AM05 gives Co1 P4 Rh3 Sb4 [P1] (remark: doubtful: it includes the strain energy of another functional's geometry) a formation energy per atom of -0.52 eV/atom.
r2SCAN+rVV10 gives Cd3 Cl8 Mg1 [R-3m] a formation energy per atom of -1.62 eV/atom.
r2SCAN meta-GGA predicts that Ba3 Ga2 O8 Ti1 [P-3m1] has a formation energy per atom of -2.81 eV/atom.
r2SCAN meta-GGA predicts that Cd2 F8 Na1 Sc1 [Cmmm] has a formation energy per atom of -3.14 eV/atom.
r2SCAN meta-GGA predicts that Ag1 Ba2 O6 Ru1 [Pmmn] has a formation energy per atom of -1.73 eV/atom.
r2SCAN meta-GGA gives Ba3TaNb4O15 [P4/mbm] a formation energy per atom of -3.15 eV/atom.
r2SCAN meta-GGA gives Ni1 Sc3 Si3 [C2/m] a formation energy per atom of -0.89 eV/atom.
r2SCAN+rVV10 gives C17H14BFN2O2 [P2_1] a formation energy per atom of -0.25 eV/atom.
WC predicts that Nb3 Ta3 Te2 [R32] ((1+1) SL) (remark: doubtful: it includes the strain energy of another functional's geometry) has a formation energy per atom of -0.10 eV/atom.
r2SCAN meta-GGA gives BaYGe4N7 [P63mc] a formation energy per atom of -0.72 eV/atom.
AM05 gives Ba1 Pd1 Sn2 [Pnma] (remark: doubtful: it includes the strain energy of another functional's geometry) a formation energy per atom of -0.65 eV/atom.
HSE06 hybrid DFT predicts that Ge3 Si1 V1 W1 [Cm] (remark: doubtful: it includes the strain energy of another functional's geometry) has a formation energy per atom of -0.13 eV/atom.
revTPSS gives Mg4 S4 Sn1 Te1 [R3m] (remark: doubtful: it includes the strain energy of another functional's geometry) a formation energy per atom of -1.18 eV/atom.
optB86b-vdW gives Ir3 Se8 [R-3] a formation energy per atom of -0.30 eV/atom.
r2SCANh gives La2 O9 Ti3 [C2/m] a formation energy per atom of -3.59 eV/atom.
LAK gives erbium disilicide [P6/mmm] a formation energy per atom of -0.38 eV/atom.
r2SCAN+rVV10 gives erbium triiodide [C2/m] a formation energy per atom of -1.60 eV/atom. Experiment gives ErI3 (R-3) a formation enthalpy of -586.2 kJ/mol (298 K).
optB88-vdW predicts that As1 Cs1 Sr1 [P4/nmm] has a formation energy per atom of -0.93 eV/atom.
PET-OMat-S (machine-learned potential) predicts that Cu2 Hf2 Ta1 Zr3 [I4mm] has a formation energy per atom of -0.04 eV/atom.
r2SCAN meta-GGA predicts that Hf5 O2 [C2/c] has a formation energy per atom of -1.64 eV/atom.
SevenNet-l3i5 (machine-learned potential) gives BaIr2Si2 [I4/mmm] a formation energy per atom of -0.81 eV/atom.
SevenNet-0 (machine-learned potential) gives Fe2 Ti1 Zn1 [P4/mmm] (remark: doubtful: it relaxed to a cell whose proportions differ from the given one's by over 8%) a formation energy per atom of -0.20 eV/atom.
r2SCAN meta-GGA predicts that Lu2MnS4 [Fd-3m] has a formation energy per atom of -1.99 eV/atom.
r2SCAN+rVV10 gives Ag1 Te3 Tl1 Zr1 [P2_1/m] a formation energy per atom of -0.67 eV/atom.
r2SCAN meta-GGA gives As1 H1 Pd2 Sr1 [Cmcm] a formation energy per atom of -0.74 eV/atom.
DFT (PBEsol) gives Ba1 O6 Ru1 Ti1 [P-31c] a formation energy per atom of -2.18 eV/atom.
HSE06 hybrid DFT gives Hg2 O7 Zn5 [I-4m2] a formation energy per atom of -1.11 eV/atom.
DFT (PBEsol) predicts that CoRh6Au [P4/mmm] (remark: not the ground state) has a formation energy per atom of 0.13 eV/atom.
PET-OMAD-S (machine-learned potential) gives Ge3 Se1 Sn1 Te3 [P4/mmm] a formation energy per atom of -0.13 eV/atom.
r2SCAN+U+rVV10 predicts that Br6 Cd1 Mn2 [C2/m] has a formation energy per atom of -1.19 eV/atom.
r2SCAN+rVV10 predicts that Ag7 Cd1 In7 Mn1 Se4 Te12 [P1] has a formation energy per atom of -0.38 eV/atom.
r2SCAN+U gives NiFe3Cr2(PO4)6 [P1] a formation energy per atom of -2.17 eV/atom.